Simulation summary

## Al2CaSiN4 in I-42m
DD-r2SCANH results
minimum direct energy gap less the fundamental gap with the dielectric-dependent hybrid DD-r²SCANH: 0.30 eV

## Pb2ScAlSe5 in Cmc21
r2SCAN+rVV10 results
E above hull: 0.0 meV/atom
crystal binding energy relative to isolated atoms: 4.21 eV atom⁻¹
mass density: 6.36 g cm⁻³
formation energy with SOC: -1.086 eV atom⁻¹

## YPt3Ga4 in P4/mmm
GGA-PBEsol results
volume per atom: 17.9 Å3/atom

## In11Ba3 in Immm
r²SCAN results
modulus of rigidity (G): 16.5 GPa
modulus of elasticity: 43.2 GPa
lateral contraction ratio ν: 0.31
mass density: 6.60 g cm⁻³
modulus of hydrostatic compression: 37.2 GPa
universal elastic anisotropy index: 0.39

## Pd4Ca2Ge3(110) slab in Cmce
r²SCAN results
surface energy γ: 1.02 J m⁻²

## SrCaBi2F10 in C2
MS2 results
remark: doubtful: it includes the strain energy of another functional's geometry
ΔH_f: -2.94 eV atom⁻¹

## Sb2O8STe in P-1, electron transport
HSE06+SOC results
thermoelectric power (TEP) at 900 K with doping of 1e+18 per cubic centimetre: -744 μV K⁻¹
thermoelectric power (TEP) at 900 K with doping of 1e+19 per cubic centimetre: -545 μV K⁻¹
thermoelectric power (TEP) at 900 K with doping of 1e+20 per cubic centimetre: -347 μV K⁻¹
thermoelectric power (TEP) at 900 K with doping of 1e+21 per cubic centimetre: -148 μV K⁻¹

## Zr4InN3 in P63/mmc, O substituting for N (site 2 of 2), 1 in 18
HSE results
electronic DOS in a window of about ±0.4 eV centered on the Fermi energy: 0.252 states/eV per atom

## ZrSn2Se6 in C2/m
r2SCAN+rVV10 results
volume per atom: 26.4 Å3/atom

## WMoAs2Br2 in P3m1, -2% biaxial strain in the (0001) plane
TASK results
conduction-band effective mass: 0.50 m_e

## GaPd2Sc2 in Immm
r²SCAN results
ΔH_f: -0.84 eV atom⁻¹

## augelite Al2PO7H3
r²SCAN results
E above hull: 0.0 meV/atom
crystal binding energy relative to isolated atoms: 5.23 eV atom⁻¹
mass density: 2.68 g cm⁻³
lab value: density = 2.7 g/cm³ (augelite, from specific gravity)

## KMg4P3O12 in Pnnm
r2SCAN+SOC results
r2SCAN band gap with spin-orbit coupling: 5.89 eV

## LaTi2In3 in P4/mmm
HSE results
calculated band gap: 0.00 eV

## CaGaSb in Pnma
r2SCAN+rVV10 results
electron DOS effective mass: 1.9 m_e
effective density of states at the conduction band edge at 300 K: 6.6e+19 cm⁻³
CB1–CB2 separation: 0.00 eV
hole effective mass: 0.26 m_e
valence-band density-of-states effective mass: 0.88 m_e
effective density of states at the valence band edge at 300 K: 2.1e+19 cm⁻³

## KAcN4H8 in C2/c
r²SCAN results
volume per atom: 12.8 Å3/atom

## GaAgMgTe3 in Cm
HSE results
a: 14.86 angstrom
unit-cell parameter b: 4.436 angstrom
lattice constant c: 6.452 angstrom
mass density: 5.065 g cm⁻³
mean distance to the closest neighbouring atom: 2.675 angstrom
lattice angle β of the conventional cell: 115.6 degrees

## Cd4ZrMg3 in P4/mmm
r²SCAN results
principal EFG component V_zz at the Zr site: -1.82 ×10²¹ V/m²
EFG asymmetry parameter η at the Zr site: 0.00
magnitude of the Zr quadrupole coupling constant: 7.75 MHz
maximum zirconium nuclear quadrupole resonance (NQR) frequency: 2.33 MHz
principal EFG component V_zz at the Cd site: -4.20 ×10²¹ V/m²
EFG asymmetry parameter η at the Cd site: 0.63

## Y2IrP in Amm2
r²SCAN results
σ_abs/V for a small spherical nanoparticle in water at λ = 400–700 nm: 12 μm²/μm³
σ_abs/V for a small spherical nanoparticle in water at λ = 700–1350 nm: 5.8 μm²/μm³

## Mn2I3Br in P3m1
r2SCAN+U+rVV10 results
asymptotic Curie temperature: 7.1 K

## CZTS (Cu2ZnSnS4) in P-42c, hole-type charge carriers
HSE06+SOC results
thermoelectric power (TEP) at 900 K with doping of 1e+18 per cubic centimetre: 727 μV K⁻¹
thermoelectric power (TEP) at 900 K with doping of 1e+19 per cubic centimetre: 530 μV K⁻¹
thermoelectric power (TEP) at 900 K with doping of 1e+20 per cubic centimetre: 334 μV K⁻¹
thermoelectric power (TEP) at 900 K with doping of 1e+21 per cubic centimetre: 150 μV K⁻¹

## Cu8Mg3Ge in R3m
r²SCAN results
smallest copper–copper separation d_min: 2.44 angstrom
Mg–Cu nearest-neighbor distance: 2.83 angstrom
Cu–Ge nearest-neighbor distance: 2.85 angstrom

## Al6B2N2AsP5 in P1
r²SCAN results
ΔH_f: -0.52 eV atom⁻¹

## Fe3Pd3Pt2 in Cmmm
r²SCAN results
volume dependence of the magnetic moment, ∂ln m/∂ln V: 0.31
modulus of hydrostatic compression: 199 GPa

## Pm-3m Ca3PN(100) grown on R-3c GaBO3(10-11)
r2SCAN+rVV10 with HSE06 band edges results
valence band offset ΔE_v (positive if lower in the substrate): 3.78 eV
conduction band offset ΔE_c (positive if lower in the substrate): -0.908 eV

## MnV2 in I4/mmm
r²SCAN results
remark: The state that began with all its spins parallel has lost its moments, and lies 1.8 meV per spin above this order in r2SCAN, which is far less than parallel spins do in the model. So its spins don't follow the model, and none of these values can be relied on
mean V spin magnetic moment including the spin polarization it induces: 0.84 μB
mean Mn spin magnetic moment including the spin polarization it induces: 1.12 μB

## TlLiTe2 in I-42d, temperature: 300
Boltzmann equation in r2SCAN results
isotropic average of the lattice thermal conductivity tensor at 300 K (Boltzmann transport, r2SCAN meta-GGA): 2.20 W/m-K
smallest eigenvalue of the κ_L tensor at 300 K (r2SCAN-BTE): 2.12 W/m-K
κ_ph anisotropy ratio (max/min, 300 K, r2SCAN-BTE): 1.11
r2SCAN Boltzmann-equation mean phonon linewidth relative to frequency at 300 K: 1.90 %
off-diagonal share of the lattice thermal conductivity at 300 K from r2SCAN Boltzmann transport: 3.00 %

## Cm(CO3)F in P-62m
r²SCAN results
absolute local spin moment on curium including SOC: 6.25 μB

## Al3AgAs2Se2 in P-4m2, As_{Se} defect, at the allowed chemical potentials that minimize its formation energy
r2SCAN with HSE06 band edges results
remark: further charges may be stable
formation energy (E_F = E_g/2): 0.58 eV

## Zn6AgSc2 in P6/mmm
r²SCAN results
Drude plasma frequency: 4.01 eV
√⟨v_F²⟩: 4.46 ×10⁵ m/s
ρ_0λ product: 15.1 ×10⁻¹⁶ Ω m²
minimum plasma frequency: 3.39 eV
ω_p,max: 5.03 eV
ρλ product along the best axis: 10.4 ×10⁻¹⁶ Ω m²

## Sn4InBa in F-43m
r²SCAN results
ΔH_f: -0.23 eV atom⁻¹

## MgHgSi2As4 in I-4
r²SCAN results
largest component of the Pockels tensor: 4.78 pm/V
largest product of the cubed refractive index and the Pockels coefficient: 188 pm/V
maximum electro-optic figure of merit n³r/ε (ε along the field): 12.9 pm/V